Calculated properties

r²SCAN gives SrMg₂Ge (#129) a distance to the convex hull of 79 meV per atom, a cohesive energy of 2.67 eV/atom, a total DOS at the Fermi energy of 0.14 per eV per atom, a bare Sommerfeld coefficient of 1.36 mJ/(mol K²) and a mass density of 3.29 g/cc. r2SCAN+DMFT at 600 K with a fixed double counting gives Fe₂NiB (#62) a magnetic-ion share of the DMFT DOS at the gap edge where that share is smaller (0 if gapless or if a wide band sets the gap) of 0.00 % and an electronic heat capacity coefficient by DMFT of 42.0 mJ/(mol K²). r²SCAN predicts that Sr₂Pt₆GeP (#59) has a distance to the convex hull of 36 meV per atom, a cohesive energy of 5.34 eV/atom, a total DOS at the Fermi energy of 0.43 per eV per atom, a bare Sommerfeld coefficient of 10.1 mJ/(mol K²), a mass density of 12.2 g/cc and a formation energy with SOC of -0.798 eV/atom. r2SCAN+rVV10 gives BaSr₂GaO (#123) a distance to the convex hull of 61 meV per atom, a cohesive energy of 3.77 eV/atom, a total DOS at the Fermi energy of 0.41 per eV per atom, a bare Sommerfeld coefficient of 4.85 mJ/(mol K²) and a mass density of 4.69 g/cc. PBEsol+DMFT gives hcp Fe (P63/mmc) (+1% uniaxial strain along [1-100]) an electronic specific heat coefficient of 4.318 mJ/(mol K²). As measured, unstrained Fe (α, Im-3m) has a Sommerfeld coefficient of 4.98 mJ/(mol K²) (low-temperature specific heat). PBEsol+DMFT gives Co₃N (#187) an electronic specific heat coefficient of 62.64 mJ/(mol K²). r²SCAN predicts that TiSiAs (#129) has a distance to the convex hull of 50 meV per atom, a cohesive energy of 4.73 eV/atom, a total DOS at the Fermi energy of 0.35 per eV per atom, a bare Sommerfeld coefficient of 2.52 mJ/(mol K²) and a mass density of 5.32 g/cc. r²SCAN gives BaMg₂Ga₂ (#139) a distance to the convex hull of 0.0 meV per atom, a cohesive energy of 2.62 eV/atom, a total DOS at the Fermi energy of 0.43 per eV per atom, a bare Sommerfeld coefficient of 5.10 mJ/(mol K²) and a mass density of 4.19 g/cc. r²SCAN gives LaPt₃In₂ (#62) a distance to the convex hull of 0.0 meV per atom, a cohesive energy of 5.19 eV/atom, a total DOS at the Fermi energy of 0.34 per eV per atom, a bare Sommerfeld coefficient of 4.80 mJ/(mol K²), a mass density of 13.04 g/cc and a formation energy with SOC of -0.862 eV/atom. r²SCAN predicts that BaCa₃Rh (#51) has a distance to the convex hull of 17 meV per atom, a cohesive energy of 2.97 eV/atom, a total DOS at the Fermi energy of 0.54 per eV per atom, a bare Sommerfeld coefficient of 6.40 mJ/(mol K²) and a mass density of 3.12 g/cc. r²SCAN gives LaCu₅Zn₇ (#44) a distance to the convex hull of 52 meV per atom, a cohesive energy of 2.77 eV/atom, a total DOS at the Fermi energy of 0.48 per eV per atom, a bare Sommerfeld coefficient of 14.7 mJ/(mol K²) and a mass density of 7.98 g/cc. r²SCAN predicts that HfMn₄P₂ (#136) has a distance to the convex hull of 59 meV per atom, a cohesive energy of 4.36 eV/atom, a total DOS at the Fermi energy of 0.73 per eV per atom, a bare Sommerfeld coefficient of 12.04 mJ/(mol K²), a mass density of 8.48 g/cc and a formation energy with SOC of -0.634 eV/atom.